| Formula | Symmetry | Theory | Result |
|---|---|---|---|
| Dy4MgBi5 | P-3m1 | r²SCAN | unit cell volume (Z = 1) 307.9 Å³; volume per atom 30.79 Å³ |
| CuScS2 | P3m1 | r²SCAN | unit cell volume 72.44 Å³; number of atoms in the cell 4; volume per atom 18.11 Å³ |
| PbNb2CF2 | P-3m1 | GGA-PBEsol | unit cell volume (Z = 2) 192.8 Å³ |
| BaCaLa2Pt | P4/mmm | r²SCAN | unit cell volume (5 atoms) 199.8 Å³ |
| Mg4ZnTe5 | R-3m | PET-MAD-S 1.6 (machine-learned potential) | unit cell volume (hexagonal axes) 776.7 Å³; number of formula units Z 3 |
| Y4Bi2NbSbSe14 | C2/m | GGA-PBE | unit cell volume (44 atoms) 1258 Å³ |
| WSb2O6 | P2_1/c | r²SCAN | unit cell volume 513.7 Å³; number of atoms in the cell 36 |
| ZrTa3 | Fm-3m | GGA-PBEsol | unit cell volume 296.6 Å³; number of formula units Z 4 |
| LiVO3 | P21/c | r2SCAN+rVV10 | unit cell volume 455.2 Å³; number of formula units Z 8 |
| Li2CdZnIn2As2P2 | Fmm2 | r²SCAN | unit cell volume 862.4 Å³; number of formula units Z 4 |
| TaAu5 | P-62m | PET-OMAD-S (machine-learned potential) | unit cell volume (Z = 1) 101.0 Å³ |
| Cs3BiF6 | Fm-3m | r²SCAN | unit cell volume (Z = 4) 1028 Å³ |